Simulation summary

[r2SCAN+rVV10] CeEuO2Br2 (P4mm): per-atom electron population of the occupied Ce(5d) states = 1.4, normalized first moment of the occupied Ce 5d projected density of states about EF = -4.46 eV, per-atom electron population of the occupied Ce(4f) states = 1.0, per-atom electron population of the occupied Eu(5d) states = 1.1, normalized first moment of the occupied Eu 5d projected density of states about EF = -4.15 eV
[r2SCAN] CaPd3Sb (Imma): per-atom electron population of the occupied Pd(4d) states = 9.5, normalized first moment of the occupied Pd 4d projected density of states about EF = -2.89 eV, per-atom electron population of the occupied Sb(5s) states = 1.6, normalized first moment of the occupied Sb 5s projected density of states about EF = -10.17 eV, per-atom electron population of the occupied Sb(5p) states = 3.6, normalized first moment of the occupied Sb 5p projected density of states about EF = -3.68 eV
[r2SCAN] NiRh6Zn (C2/m): per-atom electron population of the occupied Ni(3d) states = 8.7, normalized first moment of the occupied Ni 3d projected density of states about EF = -2.17 eV, per-atom electron population of the occupied Rh(4d) states = 8.3, normalized first moment of the occupied Rh 4d projected density of states about EF = -2.92 eV, per-atom electron population of the occupied Zn(3d) states = 10, normalized first moment of the occupied Zn 3d projected density of states about EF = -7.18 eV
[r2SCAN] La2RhIrGe4 (Amm2): per-atom electron population of the occupied La(5d) states = 2.1, normalized first moment of the occupied La 5d projected density of states about EF = -2.53 eV, per-atom electron population of the occupied La(4f) states = 0.2, normalized first moment of the occupied La 4f projected density of states about EF = -1.76 eV, per-atom electron population of the occupied Rh(4d) states = 8.4, normalized first moment of the occupied Rh 4d projected density of states about EF = -2.76 eV
[r2SCAN+rVV10] AgCd2GaSe4 (Pm): per-atom electron population of the occupied Ag(4d) states = 9.8, normalized first moment of the occupied Ag 4d projected density of states about EF = -3.67 eV, per-atom electron population of the occupied Cd(4d) states = 10, normalized first moment of the occupied Cd 4d projected density of states about EF = -9.07 eV, per-atom electron population of the occupied Ga(4s) states = 1.1, normalized first moment of the occupied Ga 4s projected density of states about EF = -8.32 eV
[r2SCAN] NbO2 (P21/c): per-atom electron population of the occupied Nb(4d) states = 2.8, mean energy of the filled niobium 4d states measured from the valence band edge = -4.97 eV, per-atom electron population of the occupied O(2p) states = 4.8, mean energy of the filled oxygen 2p states measured from the valence band edge = -5.45 eV
[r2SCAN] Na3BiO4 (P2/c): per-atom electron population of the occupied Bi(6s) states = 1.0, mean energy of the filled bismuth 6s states measured from the valence band edge = -8.22 eV, per-atom electron population of the occupied Bi(6p) states = 1.2, mean energy of the filled bismuth 6p states measured from the valence band edge = -3.33 eV, per-atom electron population of the occupied O(2p) states = 5.1, mean energy of the filled oxygen 2p states measured from the valence band edge = -1.27 eV
[r2SCAN+U] Sr5FeTi4O15 (C2/m): per-atom electron population of the occupied Fe(3d) states = 5.6, mean energy of the filled iron 3d states measured from the valence band edge = -5.67 eV, per-atom electron population of the occupied Ti(3d) states = 1.9, mean energy of the filled titanium 3d states measured from the valence band edge = -3.41 eV, per-atom electron population of the occupied O(2p) states = 5.1, mean energy of the filled oxygen 2p states measured from the valence band edge = -2.35 eV
[r2SCAN+rVV10] HgGe4I8 (C2/m): per-atom electron population of the occupied Hg(5d) states = 10, mean energy of the filled mercury 5d states measured from the valence band edge = -4.81 eV, per-atom electron population of the occupied Ge(4s) states = 2.0, mean energy of the filled germanium 4s states measured from the valence band edge = -6.90 eV, per-atom electron population of the occupied Ge(4p) states = 1.9, per-atom electron population of the occupied I(5p) states = 5.1
[r2SCAN] InNbO4 (indium niobate) (C2/m): per-atom electron population of the occupied In(5s) states = 0.5, mean energy of the filled indium 5s states measured from the valence band edge = -4.86 eV, per-atom electron population of the occupied In(5p) states = 0.7, mean energy of the filled indium 5p states measured from the valence band edge = -3.17 eV, per-atom electron population of the occupied Nb(4d) states = 2.5, mean energy of the filled niobium 4d states measured from the valence band edge = -3.28 eV
[r2SCAN] Zn2Ge3O8 (C2/m): per-atom electron population of the occupied Zn(3d) states = 9.9, mean energy of the filled zinc 3d states measured from the valence band edge = -4.26 eV, per-atom electron population of the occupied Ge(4s) states = 0.6, mean energy of the filled germanium 4s states measured from the valence band edge = -7.93 eV, per-atom electron population of the occupied Ge(4p) states = 0.9, mean energy of the filled germanium 4p states measured from the valence band edge = -4.84 eV
[r2SCAN] ScPd2Zn (Fm-3m): per-atom electron population of the occupied Sc(3d) states = 1.8, normalized first moment of the occupied Sc 3d projected density of states about EF = -2.77 eV, per-atom electron population of the occupied Pd(4d) states = 9.4, normalized first moment of the occupied Pd 4d projected density of states about EF = -3.50 eV, per-atom electron population of the occupied Zn(3d) states = 10, normalized first moment of the occupied Zn 3d projected density of states about EF = -7.31 eV
[r2SCAN] Ti5In2Si2 (Cmce): per-atom electron population of the occupied Si(3p) states = 3.1, normalized first moment of the occupied Si 3p projected density of states about EF = -3.38 eV
[r2SCAN] Y2Co3Ga9 (Cmcm): per-atom electron population of the occupied Y(4d) states = 2.4, normalized first moment of the occupied Y 4d projected density of states about EF = -2.73 eV, per-atom electron population of the occupied Co(3d) states = 8.0, normalized first moment of the occupied Co 3d projected density of states about EF = -1.45 eV, per-atom electron population of the occupied Ga(4s) states = 1.0, normalized first moment of the occupied Ga 4s projected density of states about EF = -6.64 eV
[r2SCAN] La4Ni2Zn3 (C2/m): per-atom electron population of the occupied La(5d) states = 2.6, normalized first moment of the occupied La 5d projected density of states about EF = -1.67 eV, per-atom electron population of the occupied La(4f) states = 0.2, normalized first moment of the occupied La 4f projected density of states about EF = -1.29 eV, per-atom electron population of the occupied Ni(3d) states = 8.9, normalized first moment of the occupied Ni 3d projected density of states about EF = -1.97 eV
[r2SCAN] LiMgTl (P6_3/mmc): per-atom electron population of the occupied Tl(6s) states = 1.7, normalized first moment of the occupied Tl 6s projected density of states about EF = -6.77 eV, per-atom electron population of the occupied Tl(6p) states = 3.1, normalized first moment of the occupied Tl 6p projected density of states about EF = -2.04 eV
[r2SCAN] GdNiGeSi (Cmcm): per-atom electron population of the occupied Ge(4s) states = 1.3, normalized first moment of the occupied Ge 4s projected density of states about EF = -9.21 eV, per-atom electron population of the occupied Ge(4p) states = 2.9, normalized first moment of the occupied Ge 4p projected density of states about EF = -3.37 eV, per-atom electron population of the occupied Si(3p) states = 2.9, normalized first moment of the occupied Si 3p projected density of states about EF = -3.95 eV
[r2SCAN+rVV10] Rb3NaPa3Se8 (R-3m): per-atom electron population of the occupied Rb(4p) states = 6.0, mean energy of the filled rubidium 4p states measured from the valence band edge = -12.06 eV, per-atom electron population of the occupied Pa(6d) states = 2.4, per-atom electron population of the occupied Pa(5f) states = 1.8, mean energy of the filled protactinium 5f states measured from the valence band edge = -1.04 eV, per-atom electron population of the occupied Se(4p) states = 4.6
[r2SCAN+U] K2CoF6 (Fm-3m): per-atom electron population of the occupied K(3p) states = 6.0, mean energy of the filled potassium 3p states measured from the valence band edge = -9.51 eV, per-atom electron population of the occupied Co(3d) states = 6.7, mean energy of the filled cobalt 3d states measured from the valence band edge = -3.32 eV, per-atom electron population of the occupied F(2p) states = 5.6, mean energy of the filled fluorine 2p states measured from the valence band edge = -1.92 eV
[r2SCAN] Sr2PdPt3As4 (P-4m2): per-atom electron population of the occupied As(4p) states = 3.7, normalized first moment of the occupied As 4p projected density of states about EF = -4.02 eV
[r2SCAN] Ba2TaN3 (C2/c): per-atom electron population of the occupied Ba(5p) states = 6.0, mean energy of the filled barium 5p states measured from the valence band edge = -11.92 eV, per-atom electron population of the occupied Ta(5d) states = 3.1, mean energy of the filled tantalum 5d states measured from the valence band edge = -2.54 eV, per-atom electron population of the occupied N(2p) states = 4.4, mean energy of the filled nitrogen 2p states measured from the valence band edge = -1.51 eV
[r2SCAN] Ag5SF5 (C2/m): per-atom electron population of the occupied Ag(4d) states = 9.7, normalized first moment of the occupied Ag 4d projected density of states about EF = -2.71 eV, per-atom electron population of the occupied S(3p) states = 4.6, normalized first moment of the occupied S 3p projected density of states about EF = -4.25 eV, per-atom electron population of the occupied F(2p) states = 5.7, normalized first moment of the occupied F 2p projected density of states about EF = -4.00 eV
[r2SCAN] Pt12AgSb3 (P4/mmm): per-atom electron population of the occupied Sb(5p) states = 3.0, normalized first moment of the occupied Sb 5p projected density of states about EF = -6.02 eV
[r2SCAN] Sc6Mg5Sn (Cmmm): per-atom electron population of the occupied Sc(3d) states = 2.1, normalized first moment of the occupied Sc 3d projected density of states about EF = -1.05 eV, per-atom electron population of the occupied Sn(5s) states = 1.5, normalized first moment of the occupied Sn 5s projected density of states about EF = -7.81 eV, per-atom electron population of the occupied Sn(5p) states = 3.6, normalized first moment of the occupied Sn 5p projected density of states about EF = -2.63 eV